First-principles data

| Formula | Symmetry | Functional | Result |
|---|---|---|---|
| Ta4RuC2 | Cmcm | r²SCAN | states at Fermi level with spin-orbit coupling 0.42 per eV per atom; cohesive energy with spin-orbit coupling 7.91 eV/atom |
| Pd₅SbTe | #123 | r²SCAN | states at Fermi level with spin-orbit coupling 0.57 per eV per atom |
| KNiPu₂S₄ | #63 | r²SCAN | states at Fermi level with spin-orbit coupling 0.46 per eV per atom |
| Zr2PtGa8 | P4/mmm | r²SCAN | states at Fermi level with spin-orbit coupling 0.31 per eV per atom |
| CaIr2Al9 | P6/mmm | r²SCAN | states at Fermi level with spin-orbit coupling 0.14 per eV per atom; cohesive energy with spin-orbit coupling 4.48 eV/atom |
| UIrSi | Pnma | r²SCAN | states at Fermi level with spin-orbit coupling 0.42 per eV per atom |
| CaPtCuGe₂ | #119 | r²SCAN | states at Fermi level with spin-orbit coupling 0.43 per eV per atom |
| La2Au3 | R-3m | r²SCAN | states at Fermi level with spin-orbit coupling 0.87 per eV per atom |
| NaAuTe | #194 | r2SCAN+rVV10 | states at Fermi level with spin-orbit coupling 0.03 per eV per atom |
| YScAu | Pnma | r²SCAN | states at Fermi level with spin-orbit coupling 0.56 per eV per atom |
| AlTa₇N₈ | #225 | r²SCAN | states at Fermi level with spin-orbit coupling 0.42 per eV per atom; cohesive energy with spin-orbit coupling 6.92 eV/atom |
| Mg₅Au | #65 | r²SCAN | states at Fermi level with spin-orbit coupling 0.30 per eV per atom |